Computed values

formula & functional & remark & result \\
\hline
AlAs/Al0.375Ga0.625As on AlAs(001) & HSE06 + spin-orbit coupling & - & conduction band offset ΔEc (positive if lower in the first layer) 0.172 eV; valence band offset ΔEv (positive if lower in the second layer) -0.378 eV; computed band gap of the first layer 1.992 eV; computed band gap of the second layer 1.786 eV \\
GaAs0.875P0.125/Al0.75Ga0.25As0.875P0.125 on GaAs0.875P0.125(001) & HSE06 + spin-orbit coupling & - & conduction band offset ΔEc (positive if lower in the first layer) 0.0647 eV; valence band offset ΔEv (positive if lower in the second layer) 0.435 eV; computed band gap of the first layer 1.47 eV; computed band gap of the second layer 1.97 eV \\
Al0.125Ga0.875As/Al0.9375Ga0.0625As heterostructure on a (001) GaAs substrate & HSE06 + spin-orbit coupling & - & conduction band offset ΔEc (positive if lower in the first layer) 0.055 eV; valence band offset ΔEv (positive if lower in the second layer) 0.474 eV; computed band gap of the first layer 1.439 eV; computed band gap of the second layer 1.968 eV \\
In0.3125Al0.6875As0.1875Sb0.8125/GaSb heterostructure on a (001) InAs substrate & HSE06 + spin-orbit coupling & - & conduction band offset ΔEc (positive if lower in the first layer) -0.407 eV; valence band offset ΔEv (positive if lower in the second layer) -0.320 eV; computed band gap of the first layer 1.34 eV; computed band gap of the second layer 0.610 eV \\
GaAs0.8125P0.1875/Al0.25Ga0.75As0.5625P0.4375 heterostructure on a (001) Al0.1875Ga0.8125As substrate & HSE06 + spin-orbit coupling & - & conduction band offset ΔEc (positive if lower in the first layer) 0.142 eV; valence band offset ΔEv (positive if lower in the second layer) 0.221 eV; computed band gap of the first layer 1.451 eV; computed band gap of the second layer 1.814 eV \\
In0.9375Ga0.0625As/In0.125Ga0.875Sb heterostructure on a (001) InAs substrate & HSE06 + spin-orbit coupling & - & conduction band offset ΔEc (positive if lower in the first layer) 0.829 eV; valence band offset ΔEv (positive if lower in the second layer) -0.638 eV; computed band gap of the first layer 0.277 eV; computed band gap of the second layer 0.468 eV \\
In0.1875Al0.1875Ga0.625As/CdS on In0.1875Al0.1875Ga0.625As(110) & HSE06 + spin-orbit coupling & this method failed a lab check: barrier for electrons & conduction band offset ΔEc (positive if lower in the first layer) -0.432 eV \\
β-Al0.75In0.5Ga0.75O3/β-Al0.75Ga1.25O3 heterostructure on a (−201) β-Ga2O3 substrate & a dielectric-dependent hybrid + spin-orbit coupling & - & conduction band offset ΔEc (positive if lower in the first layer) 0.359 eV; computed band gap of the first layer 4.969 eV; computed band gap of the second layer 5.731 eV \\
LaAlO3/LaGaO3 heterostructure on a (001) LaAlO3 substrate & a dielectric-dependent hybrid + spin-orbit coupling & this method failed a lab check: barrier for electrons & conduction band offset ΔEc (positive if lower in the first layer) -0.193 eV \\
In0.3125Ga0.6875N/In0.3125Al0.375Ga0.3125N heterostructure on a (0001) Mg0.3125Zn0.6875O substrate & HSE06 + spin-orbit coupling & - & conduction band offset ΔEc (positive if lower in the first layer) 0.442 eV; computed band gap of the first layer 1.98 eV; computed band gap of the second layer 2.69 eV \\
PbSnO3/Ba0.5Sr0.5HfO3 on PbSnO3(001) & a dielectric-dependent hybrid + spin-orbit coupling & this method failed a lab check: barrier for electrons & conduction band offset ΔEc (positive if lower in the first layer) 2.04 eV \\
MgSe/AlP0.375Sb0.625 heterostructure on a (110) AlAs0.625Sb0.375 substrate & HSE06 + spin-orbit coupling & this method failed a lab check: barrier for electrons & conduction band offset ΔEc (positive if lower in the first layer) -0.0667 eV \\